Computed values

* PtSi(101)/Ag2O3(110): r2SCAN+rVV10 with HSE06 band edges (remark: this method failed a lab check: a barrier's change between two metals on one substrate) E_c − E_F at the interface 0.16 eV, E_F − E_v at the interface 1.54 eV
* orthorhombic zinc gallium aluminum oxide (ZnGaAlO4) [Imma, no. 74], indium-on-zinc substitution, under the most favorable growth conditions for the defect: r2SCAN with HSE06 band edges (remark: further charges may be stable) defect formation energy at the valence band maximum (q = +1) -2.94 eV, defect formation energy at the valence band maximum (q = -1) 7.74 eV
* monoclinic lead cerium fluoride (PbCeF6) [P2/c, no. 13]: hybrid DFT (HSE06) calculated electronic band gap 3.2 eV
* trigonal SbTe [P-3m1, no. 164]: r2SCAN+rVV10 W_adh with MgO(001) (DFT, r²SCAN+rVV10) 0.31 J m-2, r2SCAN+rVV10 interface energy with MgO(001) 1.12 J m-2
* monoclinic MnPO4 [C2/c, no. 15]: r2SCAN+U elastic stiffness C44 92.9 GPa, elastic stiffness C55 65.0 GPa, elastic stiffness C66 60.1 GPa, elastic stiffness C15 44.1 GPa, elastic stiffness C25 20.3 GPa, elastic stiffness C35 38.3 GPa
* triclinic lanthanum cobalt iodide (La6CoI10) [P-1, no. 2]: r2SCAN+rVV10 energy above the hull (EAH) 15 meV/atom, crystal binding energy relative to isolated atoms 4.11 eV per atom, ρ 5.15 g cm⁻³
* BaGe2F6 [C2/c], at 300 K: DFT (r2SCAN) frequency below which phonons contribute 50% of κ_L 29 cm-1, frequency below which phonons contribute 90% of κ_L 139 cm-1
* rhombohedral Sr-Ni-Cu-Ga compound SrNiCuGa [R3m, no. 160]: DFT (r2SCAN) density of states at the Fermi level 0.49 per eV per atom
* cubic hafnium tungsten oxide (HfW2O8) [P2_13, no. 198], niobium-on-tungsten substitution, position 4a, x/a = 0.85, y/b = 0.85, z/c = 0.85: DD-RSH-CAM (remark: further charges may be stable) transition level ε(0/-1) measured from the VBM 2.96 eV, transition level ε(0/-1) measured down from the CBM 4.53 eV
* langasite-type NbAl3Sr3Si2O14, T/K = 600: DFT (r2SCAN) lattice thermal conductivity along the a axis within a single 100 nm grain 1.6 W m-1 K-1, intragranular κ_lat along the b axis (grain size 100 nm) 1.6 W m-1 K-1, c-axis lattice thermal conductivity of a single 100 nm grain 1.9 W m-1 K-1
* IrNi2MgB [P4/mmm]: hybrid DFT (HSE06) lowest optical phonon frequency at Γ (imaginary shown as negative) 112.5 cm-1
* rhombohedral LiO8 [R-3m, no. 166]: DFT (r2SCAN) mean atoms-in-molecules (AIM) basin volume for Li 3.1 Å³, mean atoms-in-molecules (AIM) basin volume for O 13.3 Å³
* tetragonal Pt-Ga-Al compound PtGaAl4 [I4_1/amd, no. 141]: DFT (r2SCAN) per-atom electron population of the occupied Al(3p) states 2.0, centre of gravity of the occupied Al 3p states with respect to the Fermi energy -4.06 eV
* rhombohedral strontium tin telluride (SrSnTe2) [R-3m, no. 166]: r2SCAN+rVV10 shifted to the HSE06 gap RI at 589 nm (polarization ⊥ c) 4.29, n_c(589 nm) 3.76
* trigonal EuB12H12 [P31c, no. 159]: DFT (r2SCAN) net magnetic moment μ 0.3 μB per atom
* Sr2Mg [P4/mmm]: DFT (r2SCAN) unscreened Drude plasma energy 3.43 eV, smallest principal Drude plasma energy ħω_p 3.05 eV, energy of the lowest-lying plasmon 7.99 eV, quasi-static Q_LSPR (−ε_1/ε_2) at 633 nm 1.3, solar absorptance at zero transmittance 33 %, visible light transmission (VLT) through a 10 nm film 54 %